Calculated properties

| compound | theory | remark | electronic dielectric constant | static dielectric constant |
|---|---|---|---|---|
| amorphous Hf-Ge-Si-O (cation ratio Hf:Ge:Si = 58:30:12) | r²SCAN+rVV10 | a learned potential made the glass | 3.60 | 12.7 |
| amorphous SiSrON (35 at.% Si, 7.2 at.% Sr, 19.1 at.% O and 38.7 at.% N) | r²SCAN+rVV10 | a learned potential made the glass | 3.44 | 8.95 |
| amorphous silicon boron aluminum oxide (B/(Si+B+Al) = 0.26, Al/(Si+B+Al) = 0.09) | r²SCAN+rVV10 | a learned potential made the glass | 2.13 | 3.94 |
| amorphous AlSiON (28.9 at.% Al, 12.4 at.% Si, 39.9 at.% O and 18.8 at.% N) | r²SCAN+rVV10 | a learned potential made the glass | 3.22 | 8.59 |
| amorphous Ge39Sb12Se27S22 | r²SCAN+rVV10 | a learned potential made the glass | 11.1 | 23.5 |
| amorphous aluminum boron silicon germanium oxide (B/(Al+B+Si+Ge) = 0.25, Si/(Al+B+Si+Ge) = 0.22, Ge/(Al+B+Si+Ge) = 0.17) | r²SCAN+rVV10 | a learned potential made the glass | 2.43 | 5.54 |
| amorphous B48N39C13 at 3.109 g/cm³ | r²SCAN+rVV10 | a learned potential made the glass; the glass is under strong stress | 5.86 | 10.8 |
| amorphous B0.608N0.392:H (26 at.% H, 2.031 g/cc) | r²SCAN+rVV10 | a learned potential made the glass | 4.53 | 6.55 |
| amorphous hafnium germanium tantalum oxide (Ge/(Hf+Ge+Ta) = 0.22, Ta/(Hf+Ge+Ta) = 0.19) | r²SCAN+rVV10 | a learned potential made the glass | 4.09 | 16.8 |
| amorphous tantalum barium gallium germanium oxide (Ba/(Ta+Ba+Ga+Ge) = 0.19, Ga/(Ta+Ba+Ga+Ge) = 0.17, Ge/(Ta+Ba+Ga+Ge) = 0.12) | r²SCAN+rVV10 | a learned potential made the glass | 3.74 | 15.7 |